First-principles data

orthorhombic CsHgScSe3 [Cmcm, No. 63] by r2SCAN+rVV10 => unit cell volume (Z = 4) 697.4 Å³, volume per atom 29.06 Å³
orthorhombic Pd7Cu [Fmmm, No. 69] by HSE12s => unit cell volume 468.6 Å³, number of atoms in the cell 32
hexagonal TaPtCu [P-6m2, No. 187] by DFT-r2SCAN => unit cell volume (3 atoms) 44.32 Å³, volume per atom 14.77 Å³
M-yttrium tantalate by TM => unit cell volume 295.0 Å³, number of atoms in the cell 24
monoclinic CsRbGeBr3I3 [C2, No. 5] by DFT-PBE => unit cell volume (Z = 2) 718.4 Å³
SrW2O6 [C2/m] by DFT-r2SCAN => unit cell volume 252.2 Å³, number of formula units Z 2
Ti3Si [Cmcm] by r2SCAN+rVV10 => unit cell volume (16 atoms) 245.7 Å³
orthorhombic iron(III) niobate [Pbcn, No. 60] by r2SCAN+U => unit cell volume 265.9 Å³, number of atoms in the cell 24, volume per atom 11.08 Å³